| Formula | Symmetry | Case | Functional | Remark | Result |
|---|---|---|---|---|---|
| Ca2Zn3GaGe4 | P-4m2 | neutral Zn vacancy (5-fold site), 30-atom cell, from the pure elements | optPBE-vdW | doubtful: it includes the strain energy of another functional's geometry | formation energy 0.0 eV |
| a-Si16B30C35N19 (density 2.620 g/cm³) | - | - | r²SCAN+rVV10 | a learned potential made the glass; this method failed its lab check; its conductivities tend to be low | κAF(300 K) 1.45 W/m·K; thermal diffusivity D at room temperature 0.680 mm²/s |
| hexagonal CuScGe | P6_3/mmc | - | DFT (PBEsol) | - | calculated Eg 0.0 eV |
| monoclinic HfMnLaO5 | Cc | - | r²SCAN+U | - | crystal density 7.78 g/cc; energy above the convex hull of competing phases 67 meV per atom; total DOS at the Fermi energy 0.06 per eV per atom |
| tetragonal In5FeLa | P4/mmm | - | DFT (r2SCAN) | - | maximum spin moment within an atomic sphere 2.71 μ_B |
| trigonal Ni2BaF6 | P-31m | - | r²SCAN+U | - | compression modulus 72 GPa |
| monoclinic C4H10N8NiS2 | C2/c | - | r²SCAN+rVV10 | - | magnitude of e²qQ/h at the S site 36.3 MHz; highest pure quadrupole resonance frequency of sulfur 18.6 MHz |
| orthorhombic MgKBr3 | Pnma | - | DFT (r2SCAN) | - | crystal density 3.51 g/cc; energy above the convex hull of competing phases -8 meV per atom; cohesive energy 3.15 eV atom⁻¹ |
| gamma-Ge3N4 | Fd-3m | -1.5% uniaxial strain along [111] | hybrid DFT (HSE06) | - | calculated Eg^dir 3.378 eV |
| scheelite-type strontium molybdate(VI) | I4_1/a | (001) face | DFT (r2SCAN) | - | surface ionization potential 7.4 eV |
| monoclinic BiAgO2 | C2/m | - | DFT (r2SCAN) | - | electron effective mass along b 0.37 m0; me* (4° from [001]) 0.38 m0; me* at 4° from the (100) plane normal 1.2 m0 |
| orthorhombic Mo10NbTa3Ti2 | Pmmm | - | DFT (r2SCAN) | - | average distance d_avg from Nb to the 8 nearest atoms 2.757 angstrom |
| monoclinic MgSc3N | Cm | - | DFT (r2SCAN) | - | C11 136 GPa; C12 29.3 GPa; C13 27.8 GPa; C22 160 GPa; C23 55.2 GPa; C33 152 GPa |
| monoclinic CoLaAsO6 | C2 | - | r²SCAN+U | - | magnitude of e²qQ/h at the Co site 153 MHz; highest pure quadrupole resonance frequency of cobalt 32.3 MHz; Vzz at the As nucleus 2.89 ×10²¹ V/m²; EFG asymmetry parameter η at the As site 0.13; magnitude of e²qQ/h at the As site 21.7 MHz; highest pure quadrupole resonance frequency of arsenic 10.9 MHz |
| orthorhombic InMg2PN4 | Pmn2_1 | Ge replacing In, sublattice concentration 1/8 | r²SCAN+D3(BJ)-ATM | doubtful: it includes the strain energy of another functional's geometry | substitutional energy 1.4 eV |
| cubic Ti3GeO | Pm-3m | in the Ti3PbO lattice | TM | - | average DOS within approximately ±0.2 eV of the Fermi level 1.032 states/eV per atom; spin polarisation near the Fermi level -7.15 %; maximum local spin moment 0.645 μ_B |
| tetragonal Ru2SrGeP | I4mm | - | DFT (r2SCAN) | - | Sr 4d PDOS at EF (states/eV/Sr atom) 0.25; Ru 4d PDOS at EF (states/eV/Ru atom) 0.61; Ge 4s PDOS at EF (states/eV/Ge atom) 0.046; Ge 4p PDOS at EF (states/eV/Ge atom) 0.22; P 3p PDOS at EF (states/eV/P atom) 0.20 |
| hexagonal InRhU(10-10) | P-62m | top layer a half-occupied layer of InRhU, then In | DFT (r2SCAN) | - | average surface stress (fxx + fyy)/2 (positive in tension) 1.8 N/m |
| tetragonal BaCuCmO2(BO3) | P4bm | - | DFT (r2SCAN) | - | mh (∥ ab) 0.43 m0 |
| tetragonal GaCo3FeTi2Ge(101) | P4/nmm | - | DFT (r2SCAN) | - | E_surf 2.5 J/m^2 |
| orthorhombic Cu3Ni2 | Immm | -1% (100) biaxial strain | MACE-MPA-0 (machine-learned potential) | - | strain energy per atom 2.096 meV per atom; average of the two in-plane principal stresses (tension taken as positive) -2.955 GPa |
| rhombohedral Al2Ga5InP8 | R3m | - | DFT (PBEsol) | - | hole effective mass mh* harmonically averaged over directions 0.342 m0; Hill-averaged shear modulus GH 47.35 GPa; VRH Young's modulus 119.2 GPa; single-crystal elastic constant C11 153.0 GPa; single-crystal elastic constant C12 50.21 GPa |
| chalcopyrite silver indium ditelluride | - | Ho replacing Ag | hybrid DFT (HSE06) | further charges may be stable; 4f levels left out | transition level ε(2+/1+) measured from the VBM 0.96 eV; transition level ε(2+/1+) measured down from the CBM 0.03 eV; transition level ε(1+/0) measured from the VBM 0.99 eV; transition level ε(1+/0) measured down from the CBM 0.00 eV |
| monoclinic C4H4CdCl2N6 | C2/c | - | r²SCAN+rVV10 | - | E_above_hull 323 meV per atom; cohesive energy 4.38 eV atom⁻¹; crystal density 2.41 g/cc |
| tetragonal In4TiN5 | I-4m2 | - | hybrid DFT (HSE06) | doubtful: a missing or small moment may come from starting with too little spin, or none | calculated Eg 0.0 eV |
| ScClI2 | C2/m | sheet, 2 layers | PET-OMat-S+D3(BJ) (machine-learned potential) | - | cleaving energy 0.2 J/m^2 |
| orthorhombic Cd3MgO4 | Pmmm | - | DFT (r2SCAN) | - | E_above_hull 66 meV per atom; cohesive energy 3.66 eV atom⁻¹; crystal density 7.22 g/cc |
| monoclinic YbP5 | P2_1/m | - | DFT (r2SCAN) | - | Yb 5d PDOS at EF (states/eV/Yb atom) 0.18; Yb 4f PDOS at EF (states/eV/Yb atom) 2.89; P 3p PDOS at EF (states/eV/P atom) 0.22 |
| cubic IrScSb | F-43m | - | DFT (r2SCAN) | - | Bader volume averaged over Sc sites 11.0 Å³; Bader volume averaged over Ir sites 26.5 Å³; Bader volume averaged over Sb sites 25.3 Å³ |
| Ca3Mg3Ga2 | P-62m | - | DFT (PBEsol) | - | lowest zone-center optical phonon frequency (negative if imaginary) 82.28 cm-1 |
| tetragonal Ni2Ca3O6 | I4/mmm | - | r²SCAN+U | metallic, and in good metals electrons carry most of the heat | ratio of bulk to shear moduli (K/G) 2.08; vl 7.09 km s⁻¹; shear-wave speed cs 3.84 km s⁻¹; average sound speed v_avg 4.28 km s⁻¹; Debye temperature 561 K; minimum lattice contribution to the thermal conductivity 1.6 W/m·K |
| cubic SnSiC4P8 | P-43m | - | TM | - | volume per atom 60 A^3/atom |